Computed values

Task: estimate the HSE result for the Sr₃Mn₂O₈(0001) surface (R3̄m, rhombohedral) (outermost layer Sr, subsurface 3 O, from the bulk band edges).
Answer: surface electron affinity χ 1.07 eV

Task: estimate the HSE result for the (100) surface of BiScO4 (Cmmm) (ending in O over BiScO2, from the bulk band edges).
Answer: surface electron affinity χ 6.96 eV

Task: estimate the HSE result for the hexagonal YH₃O₃(0001) surface (thickness t = 8.7 Å).
Answer: surface electron affinity χ 1.07 eV

Q: What does r²SCAN give for the B1 calcium sulfide(110) surface (outermost layer a half-occupied layer of CaS, subsurface CaS, from the bulk band edges)?
A: The surface electron affinity χ is 2.30 eV.

Q: What does HSE give for the (010) surface of BaCu2Te2 (Pnma) (8.8 Å film)?
A: The surface electron affinity χ is 2.38 eV.

Q: What does HSE give for the johachidolite CaAlB₃O₇(110) surface (outermost layer a half-occupied layer of BO, subsurface O, from the bulk band edges)?
A: The surface electron affinity χ is 1.85 eV.

Task: estimate the HSE result for the MgNb₂O₄(110) surface (Pbcm, orthorhombic) (outermost layer Nb₂O, subsurface 3 O, from the bulk band edges).
Answer: surface electron affinity χ 2.08 eV

Task: estimate the HSE result for the ZnFe₂(AsO₄)₂(OH)₂(010) surface (P2₁/c, monoclinic) (outermost layer OH (out of FeAsO₃H), subsurface O, FeAsO₂ (out of FeAsO₃H), O, Zn, O and FeAsO₃H, from the bulk band edges).
Answer: surface electron affinity χ 6.98 eV

Task: estimate the mBEEF result for a 2D sheet of neptunyl fluoride (NpO₂F₂) (R3̄m, rhombohedral) (1 monolayer).
Answer: surface electron affinity χ 7.52 eV

Q: What does HSE give for the AgAlSeS(010) surface (Cc, monoclinic) (outermost layer AgSe, subsurface Al, from the bulk band edges)?
A: The surface electron affinity χ is 3.87 eV.

Task: estimate the LDA result for the LaO₂(010) surface (Amm2, orthorhombic) (thickness t = 3.7 Å).
Answer: surface electron affinity χ 1.44 eV

Task: estimate the r²SCAN result for the CuAlSeS(110) surface (Cc, monoclinic) (outermost layer S, subsurface Al, S and Al, from the bulk band edges).
Answer: surface electron affinity χ 3.61 eV

Q: What does HSE give for the SrGe₂O₅(100) surface (C2/c, monoclinic) (outermost layer O, subsurface O and SrGe₂O, from the bulk band edges)?
A: The surface electron affinity χ is 3.41 eV.

Q: What does HSE give for a (100)-oriented surface of arsenic pentasulfide (As₂S₅) (Fdd2, orthorhombic) (outermost layer AsS, subsurface S, from the bulk band edges)?
A: The surface electron affinity χ is 4.05 eV.

Q: What does HSE12s give for a (010) film of Ba3In2Bi4 (about 7 Å thick (on the ordered crystal's own axes), with Al for the outermost In)?
A: The electron affinity χ is 2.92 eV.

Q: What does r2SCAN+rVV10 give for the Cd₄BeTe₅(210) surface (I4̄, tetragonal) (outermost layer Te, subsurface Cd₄BeTe₃, from the bulk band edges)?
A: The surface electron affinity χ is 3.93 eV.